Computed values

1. trigonal In4NAs3 (P3m1): GFN1-xTB (tight binding) unit cell volume (Z = 1) 198.1 Å³
2. VRh2Ir (Ama2): r2SCAN cell volume (Z = 4) 216.5 Å³, volume per atom 13.53 Å³
3. SrCo2P3 (P21/c): PBE conventional cell volume 439.2 Å³, number of formula units Z 4
4. monoclinic H3AsO4 (P21): r2SCAN unit cell volume (Z = 2) 168.3 Å³
5. trigonal GaAl2N3 (P31m): PBEsol cell volume V 129.2 Å³, number of formula units Z 2, volume per atom 10.76 Å³
6. tetragonal LaI5 (I4122): r2SCAN unit cell volume (48 atoms) 2524 Å³, volume per atom 52.58 Å³
7. tetragonal LiNiSb (P4/nmm): r2SCAN unit cell volume (6 atoms) 102.2 Å³
8. monoclinic NdGaSi2O7 (P21/c): r2SCAN+rVV10 cell volume 501.6 Å³, number of atoms in the cell 44
9. orthorhombic MoTi3CN (Amm2): PET-MAD-S 1.6 (machine-learned potential) unit cell volume (Z = 2) 150.1 Å³, volume per atom 12.51 Å³
10. trigonal CoAl2 (P-3m1): PBEsol volume of the unit cell (Z = 1) 39.90 Å³
11. Al3NbO7 (Cmcm): HSE06 cell volume V (Z = 4) 546.0 Å³
12. CsHg2GaSe4 (I222): LDA cell volume 474.4 Å³, number of atoms in the cell 16
13. tetragonal V4Mn5Al (P4/mmm): r2SCAN unit-cell volume (Z = 1) 135.9 Å³, volume per atom 13.59 Å³
14. orthorhombic MnTa2NbO8 (Imm2): PBEsol (remark: not the ground state) cell volume V 277.0 Å³, number of atoms in the cell 24
15. orthorhombic La3AlO6 (Cmc21): r2SCAN+rVV10 unit cell volume 616.0 Å³, number of formula units Z 4, volume per atom 15.40 Å³
16. tetragonal Sc2NiCu2 (I4/mmm): PBEsol volume of the conventional unit cell 148.2 Å³, number of formula units Z 2
17. tetragonal CoNi2Ga (P4/mmm): r2SCAN cell volume (4 atoms) 45.31 Å³, volume per atom 11.33 Å³
18. monoclinic AgMgGaTe3 (Cc): r2SCAN unit cell volume 762.2 Å³, number of atoms in the cell 24, volume per atom 31.76 Å³
19. Ta2Sn (I4/mmm): PET-OMAD-S (machine-learned potential) volume of the unit cell (Z = 2) 111.7 Å³
20. tetragonal Pb2ZrSnO6 (P4/mmm): HSE06 unit cell volume 139.1 Å³, number of formula units Z 1, volume per atom 13.91 Å³
21. orthorhombic LaGa2Al (Amm2): r2SCAN unit-cell volume (16 atoms) 349.3 Å³, volume per atom 21.83 Å³
22. Hf3GeO8 (P1): PBE unit cell volume (Z = 1) 137.5 Å³, volume per atom 11.46 Å³
23. monoclinic Ti2GeO6 (C2): SevenNet-l3i5 (machine-learned potential) volume of the unit cell (18 atoms) 331.9 Å³, volume per atom 18.44 Å³
24. tetragonal ZrNH (P4/nmm): PBEsol unit cell volume (Z = 2) 67.80 Å³
25. tetragonal BeLi2F4 (I-42m): PBEsol cell volume (Z = 2) 145.3 Å³, volume per atom 10.38 Å³
26. triclinic Au2InAlSSe3 (P1): HSE06 conventional cell volume (8 atoms) 210.0 Å³
27. orthorhombic BaNi2Si (Pmmn): r2SCAN+rVV10 conventional cell volume 155.7 Å³, number of formula units Z 2
28. rhombohedral Co3AuSn6 (R-3m): PBEsol unit cell volume (hexagonal axes, Z = 3) 571.4 Å³
29. triclinic IrSiO4 (P1): r2SCAN unit cell volume 914.9 Å³, number of atoms in the cell 78, volume per atom 11.73 Å³
30. rhombohedral Ag6AsPS6 (R3): vdW-DF2 unit cell volume (hexagonal axes, 42 atoms) 1045 Å³
31. half-Heusler HfNiSn (F-43m): PBEsol volume of the conventional unit cell 219.7 Å³, number of formula units Z 4, volume per atom 18.31 Å³
32. hexagonal ArAs2 (P63/mmc): r2SCAN+rVV10 unit cell volume 178.1 Å³, number of atoms in the cell 6